DFT results

When dysprosium cobalt gallium selenide (Dy₃CoGaSe₇) [P6₃, no. 173] is calculated with DFT-r2SCAN, the total magnetic moment without the 4f contribution is 0.00 μB per formula unit.
When rubidium erbium protactinium sulfide (Rb₃Er₃PaS₈) [R-3m, no. 166] is calculated with r2SCAN+rVV10, the total magnetic moment without the 4f contribution is 0.00 μB per formula unit.
We ran DFT-r2SCAN on Ba3ErNp2O9 [Cm] and found that its total magnetic moment without the 4f contribution is 0.00 μB per formula unit.
We ran DFT-r2SCAN on barium neodymium manganese oxide (BaNdMn₂O₅) [P4/mmm, no. 123] and found that its total magnetic moment without the 4f contribution is 0.00 μB per formula unit.